First-principles data

r²SCAN+rVV10 predicts that CrO<sub>3</sub> (Ama2, #40) has a wavenumber shift per unit pressure of the highest-lying mode of 1.0 cm-1/GPa, a −d ln ω<sub>max</sub>/d ln V of 0.02, a minimum Grüneisen coefficient of vibrational modes with wavenumbers of at least 50 cm-1 of -0.21 and a bulk modulus of 20 GPa. r2SCAN predicts that In<sub>2</sub>Pt<sub>2</sub>Y (P4/nmm, #129) has an unscreened plasma energy of the conduction electrons of 4.40 eV, a minimum unscreened plasma energy over polarizations of 2.68 eV, a lowest plasmon energy ħω_pl of 12.10 eV, a plasmonic figure of merit −ε′/ε″ at 633 nm of 0.49, an α<sub>s</sub> (opaque sample) of 40 % and a fraction of daylight transmitted by a 10-nm-thick film of 37 %. r²SCAN+rVV10 with HSE06 band edges gives ML MoS<sub>2</sub>/Mo (100) (remark: the sheet didn't stay whole; this method failed a lab check: a barrier's change between two contacts, against spectra) a Schottky barrier to the conduction band of 0.729 eV and a Schottky barrier to the valence band of 1.349 eV. r2SCAN predicts that PdZrF6 (P-31c) has an avg. spin mag. moment per Pd (own + induced) of 2 Bohr magnetons. r2SCAN predicts that GaRu<sub>4</sub>Zr<sub>3</sub> (P4/mmm, #123) has a CIE L* of 76, a redness (a*) of 0.00, a b* coordinate in CIELAB colour space of -1 and a CIELAB chroma C* of 1. r²SCAN+rVV10 gives NaRbGe<sub>2</sub>As<sub>2</sub> (P3m1, #156) a 4p orbital population per Rb atom (occupied states) of 6.0, a VBM-referenced center of mass of the occupied Rb 4p partial DOS of -12.81 eV, a 4s orbital population per Ge atom (occupied states) of 1.6, a VBM-referenced center of mass of the occupied Ge 4s partial DOS of -8.11 eV, a 4p orbital population per Ge atom (occupied states) of 2.6 and a VBM-referenced center of mass of the occupied Ge 4p partial DOS of -3.27 eV. r2SCAN gives InPd<sub>2</sub>La<sub>5</sub> (I4/mcm, #140) a logarithmic derivative of the magnetic moment with respect to volume of 6.14 and a K of 45.3 GPa. r²SCAN+rVV10, corrected for spin-orbit coupling gives PbHfO3 (Pbam) a ΔH<sub>f</sub> of -2.75 eV per atom. r²SCAN with spin–orbit coupling gives electrons in MgHgSn2As4 (I-4) (remark: The undoped crystal's own electrons and holes change the coefficient by 10 μV/K or more up to 10¹⁸ per cm³ at 600 K and up to 10¹⁸ at 900 K, and the second set's often at heavier doping and lower temperature too. Those values hang on the gap, and on giving electrons and holes the same relaxation time. r2SCAN usually makes a gap too narrow. HSE06 gives these bands a gap of 0.41 eV) a Seebeck coefficient (1e+18 cm⁻³ doping, 900 K) of -87 μV/K and a Seebeck coefficient (1e+19 cm⁻³ doping, 900 K) of -101 μV/K. HSE06 gives ErMgInS4 (Imma) (remark: 4f levels left out) a theoretical minimum direct energy gap of 1.71 eV. r2SCAN gives AgPd<sub>3</sub>Y<sub>2</sub>Si<sub>4</sub> (P-4m2, #115) a real part of the dielectric function at 633 nm of -1.3 and an imaginary dielectric function ε<sub>2</sub>(633 nm) of 13. Stillinger-Weber (force field) gives Hg<sub>4</sub>Zn<sub>2</sub>Se<sub>3</sub>S<sub>3</sub> (P1, #1) (remark: without LO-TO splitting) a maximum zone-center phonon frequency (no LO-TO splitting) of 431 cm^-1. r2SCAN gives WZn<sub>2</sub>CaN<sub>4</sub> (Pmn2<sub>1</sub>, #31) (300 K) a frequency at which the normalised accumulated lattice thermal conductivity for 100 nm crystallites reaches 50% of 73 cm^-1 and a frequency at which the normalised accumulated lattice thermal conductivity for 100 nm crystallites reaches 90% of 155 cm^-1. r²SCAN+rVV10 predicts that Y2Te5O13 (P-1) has a mean on-site interatomic force constant (IFC) for Y of 220 N/m, a mean on-site interatomic force constant (IFC) for Te of 448 N/m and a mean on-site interatomic force constant (IFC) for O of 205 N/m. HSE06 gives BeRbP (P-6m2, #187) a C13 of 7.12 GPa, a C33 of 86.73 GPa, a C44 of 20.14 GPa, a Poisson's ratio from the Hill-averaged bulk and shear moduli of 0.202, a longitudinal acoustic velocity (polycrystalline average) of 5.447 km s⁻¹ and a transverse sound velocity v<sub>t</sub> of the polycrystalline aggregate of 3.329 km s⁻¹. r2SCAN predicts that PdGaSb (F-43m) has a theoretical E<sub>g</sub> (with SOC) of 0.00 eV. r²SCAN+rVV10 with HSE06 band edges gives a substitutional B impurity at the Si site in SiSe<sub>2</sub> (P2<sub>1</sub>/c, #14) (4e site at (0.36, 0.2, 0.36), most favorable growth conditions for the defect) a formation energy (charge +1, Fermi level at VBM) of 0.86 eV, a formation energy (charge 0, Fermi level at VBM) of 0.87 eV and a formation energy (charge -1, Fermi level at VBM) of 1.96 eV. r²SCAN+U gives BaNiFeF7 (Cc) an elastic constant C<sub>11</sub> of 129 GPa, an elastic constant C<sub>12</sub> of 39.3 GPa, an elastic constant C<sub>13</sub> of 42.5 GPa, an elastic constant C<sub>22</sub> of 105 GPa, an elastic constant C<sub>23</sub> of 54.2 GPa and an elastic constant C<sub>33</sub> of 87.9 GPa. r2SCAN predicts that Ag<sub>2</sub>Mo<sub>3</sub>O<sub>12</sub>Se (P2<sub>1</sub>/c, #14) has a hull distance of 5 meV per atom, a cohesive energy E<sub>c</sub> of 4.85 eV per atom and a ρ of 5.11 g/cc. MACE-MPA-0 (machine-learned potential) predicts that RuNi5 (Amm2) (+2.4% biaxial strain in the (010) plane) has a V/N of 11.8 Å^3/atom. r²SCAN+rVV10 predicts that amorphous La50Zr40Hf10 oxide (remark: a learned potential made the glass) has a mass density of 6.26 g/cc. r2SCAN predicts that CuNaCl<sub>2</sub> (Pnma, #62) has a distance between the nearest copper and chlorine atoms of 2.12 Å and a distance between the nearest sodium and chlorine atoms of 2.78 Å. PBEsol predicts that TaZrMg (Cmme, #67) has a compression modulus of 87 GPa. r2SCAN predicts that Sc6CuAs2 (P-62m) has a density of states at the Fermi energy of 0.53 per eV per atom. r²SCAN with HSE06 band edges predicts that Ga vacancy in Ga2O3 (Pbcn) (in the growth that favours it most) (remark: further charges may be stable) has an energy of defect formation with the Fermi level at the gap centre of 4.85 eV. r²SCAN+U gives CuAg<sub>2</sub>CaBa<sub>2</sub>F<sub>14</sub> (C2/c, #15) a magnetic moment of 0.00 μB/atom. PBEsol+DMFT at 600 K with a fixed double counting, paramagnetic predicts that FeYC (P4<sub>2</sub>/mmc, #131) (double counting: fixed, bands: pbesol, kelvin: 600) has a PM-state E<sub>gap</sub> (DMFT) of 0.0 eV, a DMFT mass renormalization of 3.80, a γ per formula unit (DMFT) of 31.3 mJ/(mol K²), a maximum persistent local moment μ<sub>loc</sub> (one Cartesian component, paramagnetic DMFT) of 1.49 Bohr magnetons and a largest DMFT instantaneous on-site magnetic moment (z component) of 2.14 Bohr magnetons. HSE06 gives C<sub>6</sub>H<sub>8</sub>ClN<sub>3</sub>O<sub>2</sub> (P2<sub>1</sub>/c, #14) a theoretical E<sub>g</sub> of 3.36 eV. r²SCAN with spin–orbit coupling gives SbTeSe (C2/m, #12) (remark: The undoped crystal's own electrons and holes change the coefficient by 10 μV/K or more up to 10¹⁹ per cm³ at 300 K, up to 10²⁰ at 600 K and up to 10²⁰ at 900 K, and the second set's often at heavier doping and lower temperature too. Those values, of which some even have their sign reversed, hang on the overlap, and on giving electrons and holes the same relaxation time. r2SCAN can close a real gap. HSE06 gives these bands a gap of 0.21 eV) an electrical conductivity per relaxation time σ/τ of the undoped material at 300 K of 2.0 ×10¹⁸ per Ω m s, an electrical conductivity per relaxation time σ/τ of the undoped material at 600 K of 5.7 ×10¹⁸ per Ω m s and an electrical conductivity per relaxation time σ/τ of the undoped material at 900 K of 12 ×10¹⁸ per Ω m s. r2SCAN gives TmNi₂Si₂ (I4/mmm) a 400–700 nm absorption cross section per volume of a sphere in water in the small-particle limit of 22 μm²/μm³ and a 700–1350 nm absorption cross section per volume of a sphere in water in the small-particle limit of 6.6 μm²/μm³. r2SCAN gives ZnBa<sub>2</sub>F<sub>8</sub> (C2/m, #12) a maximum local spin magnetic moment μ<sub>spin</sub> within a sphere of 0.47 Bohr magnetons. PET-OMAD-S (machine-learned potential) gives I₈KRb₃ (Cm) a lowest optical phonon frequency at Γ (imaginary shown as negative) of 14.73 cm^-1.